1. tetragonal La4In2O (100) in I4/mmm, t_film = 9.8 Å: PBEsol density of states within about 0.2 eV of the Fermi level 0.979 states/eV per atom
2. rhombohedral Hg4SnS5 in R-3m, lattice parameters set to Pb4SnS5 values: r2SCAN density of states within about 0.2 eV of the Fermi level 0.349 states/eV per atom
3. ZrTi3Si3Ge in Pm, +1.8% shear strain between [100] and [010]: HSEsol density of states within about 0.2 eV of the Fermi level 0.250 states/eV per atom
4. hexagonal RbPdH3 in P63/mmc: MGGAC density of states within about 0.2 eV of the Fermi level 0.113 states/eV per atom
5. monoclinic Y2Cr2CSi2 in C2/m: OFR2 density of states within about 0.2 eV of the Fermi level 0.401 states/eV per atom
6. orthorhombic PtAu5 in Cmmm: PBEsol density of states within about 0.2 eV of the Fermi level 0.328 states/eV per atom
7. tetragonal Mg4LaGa3 in P4/mmm: PBEsol density of states within about 0.2 eV of the Fermi level 0.372 states/eV per atom, shear modulus (Hill average) 35.80 GPa, Young's modulus (Hill average) 87.81 GPa, elastic constant C11 92.90 GPa, elastic constant C12 36.79 GPa, elastic constant C13 30.60 GPa
8. MgHfZrAg, slab model of the (110) surface, approx. thickness 9 Å, Li instead of the outermost Ag: HSE06 density of states within about 0.2 eV of the Fermi level 0.782 states/eV per atom